Calculated properties

Formula, Symmetry, Method, Remark, Result
Tl6RuO6, R-3, r²SCAN, -, "unit cell volume (hexagonal axes, Z = 3) 708.6 Å³; volume per atom 18.17 Å³"
CdZn2MgO4, Pm, SevenNet-0 (machine-learned potential), -, unit cell volume 107.4 Å³; number of formula units Z 1
CuGdKS3, Cmcm, r²SCAN, -, volume of the conventional unit cell 580.3 Å³; number of formula units Z 4
Sn3TiTe4S4, P2/m, LDA, -, volume of the unit cell 297.3 Å³; number of formula units Z 1
Si2B3O4N3, P1, r²SCAN, -, conventional cell volume (60 atoms) 676.8 Å³
HfZr2S6, P-3m1, r²SCAN, -, cell volume V (Z = 1) 175.1 Å³
Rh2ZrSc, Fm-3m, LDA, -, unit-cell volume 261.0 Å³; number of formula units Z 4; volume per atom 16.31 Å³
GaAlAsSb, P3m1, PBEsol, -, unit cell volume 102.8 Å³; number of formula units Z 1
ordered HgS0.5Se0.25Te0.25, Cm, MACE-MPA-0 (machine-learned potential), -, cell volume V 490.1 Å³; number of atoms in the cell 16
CaAg2Sn, Pmmn, PET-OMat-S (machine-learned potential), doubtful: it relaxed to a cell whose proportions differ from the given one's by over 8%, conventional cell volume (Z = 2) 185.8 Å³
RuTi2NbN4, P3m1, PET-MAD-S 1.6 (machine-learned potential), -, unit cell volume 80.47 Å³; number of atoms in the cell 8
Heusler TiCu2In, Fm-3m, HSE06, -, conventional cell volume 240.9 Å³; number of atoms in the cell 16
BiInNbTe5, P1, r2SCAN+rVV10, -, cell volume 1062 Å³; number of atoms in the cell 32; volume per atom 33.19 Å³
GeHf2O6, C2, MACE-MPA-0 (machine-learned potential), -, cell volume (18 atoms) 369.4 Å³
CuMnLi3As2, Pmm2, r²SCAN, -, unit cell volume (7 atoms) 106.0 Å³
W6AlSiC4, P-6m2, PBEsol, -, unit cell volume 145.3 Å³; number of atoms in the cell 12